First-principles data

formula	symmetry	case	theory	remark	result
tetragonal K1 Na1 Nd1 O5 Ta1	P4/nmm	Zr_Nd	r2SCAN with HSE06 band edges	further charges may be stable	E_ZPL (hole capture, initial charge 0) 4.03 eV; structural relaxation energy after a defect of charge 0 captures a hole 0.93 eV; average vibrational quantum for hole capture by a center of charge 0 63 meV; Huang–Rhys factor (lower bound) for hole capture in the 0 charge state 14.8; classical barrier for nonradiative hole capture in charge state 0 2.56 eV; emission peak energy for radiative hole capture in charge state 0 3.09 eV
tetragonal Pt1 Rh1	P4/mmm	-	DFT (r2SCAN)	-	Re εr at 633 nm wavelength -29; imaginary permittivity ε″ at 633 nm 26